First-principles data

Within DFT (PBE), hexagonal V<sub>7</sub>Ru<sub>6</sub>C<sub>8</sub> in P6/m is found to have a total magnetic moment of 0.00 μB per formula unit.
Within DFT (r2SCAN), monoclinic MnCu<sub>8</sub>Ga<sub>2</sub> in C2/m is found to have a magnetic moment of 0.00 μB/formula unit.